Zn<sub>2</sub>CdHgS<sub>4</sub> (space group I-42m, No. 121), bands: hse06, direction: fastest, kelvin: 300, field: 100, length: 50 by ensemble Monte Carlo (on r²SCAN's valleys corrected by HSE06) -> maximum of the electron velocity–field curve 1.90 10⁷ cm/s, field required for 90% of maximum electron velocity 45 kV/cm, field E<sub>p</sub> at the maximum of the electron velocity-field characteristic 58 kV/cm, electron drift velocity reduction from E<sub>peak</sub> to 2E_peak 31 %, electron drift velocity at 100 kV/cm 1.46 10⁷ cm/s, average energy per electron in an electric field of 100 kV/cm 0.884 eV
GaHgLiTe3 (space group C2221), bands: hse06, direction: fastest, kelvin: 300, field: 100, length: 50, height: 0.8 by ensemble Monte Carlo (on r²SCAN's valleys corrected by HSE06, with an input set by hand) (remark: with an input chosen by hand) -> maximum of the electron velocity–field curve 1.15 10⁷ cm/s, field required for 90% of maximum electron velocity 16 kV/cm, field E<sub>p</sub> at the maximum of the electron velocity-field characteristic 21 kV/cm, electron drift velocity reduction from E<sub>peak</sub> to 2E_peak 31 %, electron drift velocity at 100 kV/cm 0.51 10⁷ cm/s, average energy per electron in an electric field of 100 kV/cm 0.823 eV